Computed values

Task: estimate the r2SCAN result for HfZr2Pd9 [P4/mmm, No. 123].
Answer: unsigned quadrupole coupling constant (QCC) of Zr 1.12 MHz and position of the highest-frequency peak in the zirconium NQR spectrum 0.335 MHz